Formula & Symmetry & Method & Remark & Result \\
\hline
tetragonal B2MoTi & I4_1md & PBE & - & unit cell volume 165.5 Å³; number of formula units Z 4 \\
luzonite AlAs4Ga3 & - & PBE & - & unit cell volume 191.1 Å³; number of formula units Z 1 \\
hexagonal Ga2La & P6/mmm & r²SCAN & - & unit cell volume (Z = 1) 71.71 Å³; volume per atom 23.90 Å³ \\
tetragonal CoNiY2 & P4/mmm & SevenNet-l3i5 (machine-learned potential) & - & cell volume 76.93 Å³; number of atoms in the cell 4; volume per atom 19.23 Å³ \\
monoclinic Mn3Sn2V3 & Pm & MACE-MPA-0 (machine-learned potential) & - & cell volume V 119.1 Å³; number of atoms in the cell 8 \\
hexagonal Fe3Y & P6_3/mmc & r²SCAN & - & unit-cell volume 378.7 Å³; number of formula units Z 6 \\
tetragonal Co4Ir2NiRh & P4/mmm & rVV10 & doubtful & unit cell volume (Z = 1) 100.3 Å³; volume per atom 12.53 Å³ \\
orthorhombic Cl7Cu2Rb3 & Ccce & HSE06 & - & volume of the conventional unit cell 1358 Å³; number of formula units Z 4 \\
tetragonal Au2CuSn & P4mm & PET-OMAD-S (machine-learned potential) & - & unit cell volume 68.83 Å³; number of atoms in the cell 4 \\
LuNbO4 & I41/amd & N12 & - & unit-cell volume (24 atoms) 332.0 Å³ \\
cubic BaO3Zr & Pm-3m & RPBE & - & cell volume V (5 atoms) 77.26 Å³ \\
orthorhombic Au3Zn & Imma & r²SCAN & - & cell volume 266.7 Å³; number of formula units Z 4 \\
B20 MnSi & - & PBE & - & unit cell volume (Z = 4) 92.86 Å³ \\
tetragonal CuInTe2 & I-42d & revTPSS & - & volume of the unit cell 479.8 Å³; number of formula units Z 4; volume per atom 29.99 Å³ \\
rhombohedral Br6P4S6 & R3 & r2SCAN+D4 & - & unit cell volume (hexagonal axes) 1541 Å³; number of atoms in the cell 48 \\
Cs3Ca2Cl7 & I4/mmm & MACE-MPA-0 (machine-learned potential) & - & unit cell volume 843.7 Å³; number of formula units Z 2; volume per atom 35.15 Å³ \\
CaLa2Zn & P4/mmm & MACE-MPA-0 (machine-learned potential) & - & conventional cell volume (Z = 1) 134.3 Å³ \\
SrGa4Sn4 & P42/nmc & r²SCAN & - & cell volume V 447.3 Å³; number of atoms in the cell 18; volume per atom 24.85 Å³ \\
monoclinic CN2Zn & Cm & r2SCAN+D4 & - & cell volume V 484.8 Å³; number of atoms in the cell 40 \\
trigonal AgGa2Ti & P3m1 & optB88-vdW & - & unit cell volume (Z = 1) 69.85 Å³ \\
monoclinic Pd10TiV & C2/m & BEEF-vdW & - & unit cell volume (24 atoms) 370.2 Å³; volume per atom 15.43 Å³ \\
chalcopyrite AlAs2In & - & HSE06 & - & volume of the unit cell 407.2 Å³; number of formula units Z 4 \\
orthorhombic Nb5Ta7 & Immm & r²SCAN & - & unit-cell volume 433.2 Å³; number of formula units Z 2 \\
Ni3Sn-type Al3La & - & HSE06 & - & volume of the conventional unit cell 178.1 Å³; number of formula units Z 2; volume per atom 22.26 Å³ \\
rhombohedral MoNaO2 & R-3m & r²SCAN & - & cell volume V (hexagonal axes) 126.0 Å³; number of formula units Z 3 \\
NbW2S3TeSe2 & Cm & rVV10 & - & cell volume V 386.3 Å³; number of formula units Z 2 \\
tungstenite (S2W) & P6_3/mmc & r2SCAN+rVV10 & - & conventional cell volume (Z = 2) 108.7 Å³; volume per atom 18.12 Å³ \\
orthorhombic O5Sc2Si & Pnma & r²SCAN & - & unit cell volume (Z = 4) 410.0 Å³ \\
cubic RhSb3 & Im-3 & r²SCAN & - & cell volume V 807.4 Å³; number of formula units Z 8; volume per atom 25.23 Å³ \\
Ti2WB6 & R-3m & HISS & - & cell volume (hexagonal axes) 224.5 Å³; number of atoms in the cell 27 \\
orthorhombic Al4PtRh2 & Cmmm & mBEEF & - & unit-cell volume 204.8 Å³; number of formula units Z 2 \\
monoclinic In5Rh2Y4 & P2/m & r²SCAN & - & conventional cell volume 264.9 Å³; number of formula units Z 1; volume per atom 24.08 Å³ \\